Within r²SCAN+U, VSnCrO₆ (P4₂nm, tetragonal) is found to have an average Cr Bader charge of 1.94 e, an average Sn Bader charge of 2.62 e, an average V Bader charge of 2.43 e and an average O Bader charge of -1.17 e. Within r²SCAN+rVV10, ordered Cs₀.₂₅Rb₀.₂₅Na₀.₅Br (P2/m, monoclinic) is found to have an average Cs Bader charge of 0.81 e, an average Rb Bader charge of 0.83 e, an average Na Bader charge of 0.88 e and an average Br Bader charge of -0.85 e. Within r²SCAN, MgZr4Au5 (P4/mmm) is found to have an average Mg Bader charge of 1.60 e, an average Zr Bader charge of 1.49 e and an average Au Bader charge of -1.51 e. Within r²SCAN+rVV10, CeRb₂I₄Br₂ (C2/m, monoclinic) is found to have an average Rb Bader charge of 0.86 e, an average Ce Bader charge of 1.91 e, an average I Bader charge of -0.59 e and an average Br Bader charge of -0.63 e. SnPd₂ (Pnma, orthorhombic) was studied in r²SCAN, where its average Pd Bader charge equals -0.38 e and its average Sn Bader charge equals 0.76 e. Within r²SCAN, CaY (R-3m) is found to have an average Ca Bader charge of 0.80 e and an average Y Bader charge of -0.80 e. Within r²SCAN, CuPt₆Ni (C2/m, monoclinic) is found to have an average Ni Bader charge of 0.54 e, an average Pt Bader charge of -0.17 e and an average Cu Bader charge of 0.47 e. Zn₄Hf₃Sc (Pmmm, orthorhombic) was studied in r²SCAN, where its average Sc Bader charge equals 1.42 e, its average Hf Bader charge equals 1.06 e and its average Zn Bader charge equals -1.15 e. AlZnAu₆ (P-6m2, hexagonal) was studied in r²SCAN, where its average Au Bader charge equals -0.41 e, its average Zn Bader charge equals 0.72 e and its average Al Bader charge equals 1.73 e. KAgTiBr6 (P-31c) was studied in r²SCAN+rVV10, where its average K Bader charge equals 0.85 e, its average Ag Bader charge equals 0.56 e, its average Ti Bader charge equals 1.95 e and its average Br Bader charge equals -0.56 e. Within r²SCAN, Rh₂UGe₂ (P4/nmm, tetragonal) is found to have an average U Bader charge of 1.66 e, an average Rh Bader charge of -0.86 e and an average Ge Bader charge of 0.03 e. Within r²SCAN+U, cordylite (NaBaCe₂C₄O₁₂F) is found to have an average Na Bader charge of 0.90 e, an average Ba Bader charge of 1.70 e, an average Ce Bader charge of 2.30 e, an average C Bader charge of 2.36 e, an average O Bader charge of -1.32 e and an average F Bader charge of -0.81 e. Within r²SCAN, AlNbTa₂B₈ (P6/mmm, hexagonal) is found to have an average Ta Bader charge of 1.48 e, an average Nb Bader charge of 1.37 e, an average Al Bader charge of 2.33 e and an average B Bader charge of -0.83 e. Li2Ti2Pt2GaAl (P-4m2) was studied in r²SCAN, where its average Li Bader charge equals 0.83 e, its average Ti Bader charge equals 1.42 e, its average Pt Bader charge equals -3.02 e, its average Ga Bader charge equals -0.06 e and its average Al Bader charge equals 1.60 e. Within r²SCAN, La9Ru2Ir4 (P-3c1) is found to have an average La Bader charge of 1.20 e, an average Ru Bader charge of -1.70 e and an average Ir Bader charge of -1.86 e. Mn₂EuO₃ (P-3m1, trigonal) was studied in r²SCAN+U, where its average Eu Bader charge equals 1.48 e, its average Mn Bader charge equals 1.46 e and its average O Bader charge equals -1.47 e. Within r²SCAN, Zn₁₂Tm (I4/mmm, tetragonal) is found to have an average Tm Bader charge of 1.54 e and an average Zn Bader charge of -0.13 e. Within r²SCAN+rVV10, TiCuBi₂S₅ (Cmc2₁, orthorhombic) is found to have an average Bi Bader charge of 1.25 e, an average Cu Bader charge of 0.51 e, an average Ti Bader charge of 1.76 e and an average S Bader charge of -0.96 e. Within r²SCAN, Pt₅Pd₅Ta₂ (C2/m, monoclinic) is found to have an average Ta Bader charge of 1.81 e, an average Pd Bader charge of -0.16 e and an average Pt Bader charge of -0.56 e. Within r²SCAN, In₂AuPd₅ (Pbam, orthorhombic) is found to have an average Pd Bader charge of -0.27 e, an average Au Bader charge of -0.38 e and an average In Bader charge of 0.88 e. Pt₂IrRhLa₆ (R3, rhombohedral) was studied in r²SCAN, where its average La Bader charge equals 1.28 e, its average Rh Bader charge equals -1.81 e, its average Ir Bader charge equals -2.03 e and its average Pt Bader charge equals -1.91 e. Ca₃Pd₉B₂Bi (P-3m1, trigonal) was studied in r²SCAN, where its average Ca Bader charge equals 1.42 e, its average Pd Bader charge equals -0.48 e, its average B Bader charge equals 0.17 e and its average Bi Bader charge equals -0.28 e. Within r²SCAN+rVV10, C₁₃H₁₄FNO₂S₂Si (P-1, triclinic) is found to have an average F Bader charge of -0.65 e. Within r²SCAN+rVV10, C₁₃H₁₄BrNO (P2₁, monoclinic) is found to have an average C Bader charge of 0.15 e, an average H Bader charge of 0.05 e, an average O Bader charge of -1.25 e, an average N Bader charge of -1.30 e and an average Br Bader charge of -0.08 e. Within r²SCAN, GaCaF₅ (P2₁2₁2₁, orthorhombic) is found to have an average Ca Bader charge of 1.72 e, an average Ga Bader charge of 2.20 e and an average F Bader charge of -0.78 e. Within r²SCAN, Ga₂Rh₇Ca₃ (R-3m, rhombohedral) is found to have an average Ca Bader charge of 1.37 e, an average Rh Bader charge of -0.70 e and an average Ga Bader charge of 0.41 e. Sn₃Au₈ (C2/m, monoclinic) was studied in r²SCAN, where its average Au Bader charge equals -0.32 e and its average Sn Bader charge equals 0.86 e. Within r²SCAN, In₂Pt₂Ba (I4/mmm, tetragonal) is found to have an average Ba Bader charge of 1.36 e, an average Pt Bader charge of -1.08 e and an average In Bader charge of 0.39 e. CdCuTl₂Br₅ (Cmc2₁, orthorhombic) was studied in r²SCAN+rVV10, where its average Tl Bader charge equals 0.69 e, its average Cu Bader charge equals 0.52 e, its average Cd Bader charge equals 1.08 e and its average Br Bader charge equals -0.59 e. Within r²SCAN+rVV10, MnSb₂S₄ (C2/m, monoclinic) is found to have an average Mn Bader charge of 1.28 e, an average Sb Bader charge of 1.27 e and an average S Bader charge of -0.96 e. Within r²SCAN+rVV10, C₁₀H₁₃N₂O₇Re (P-1, triclinic) is found to have an average N Bader charge of -1.17 e, an average H Bader charge of 0.22 e, an average Re Bader charge of 1.59 e, an average C Bader charge of 0.66 e and an average O Bader charge of -1.24 e. AlGaZnNb (I-4m2, tetragonal) was studied in r²SCAN, where its average Nb Bader charge equals 0.54 e, its average Zn Bader charge equals -0.62 e, its average Ga Bader charge equals -0.55 e and its average Al Bader charge equals 0.62 e.